HSE06 run on CdBr2, atomically thin sheet finished: electron affinity = 3.71 eV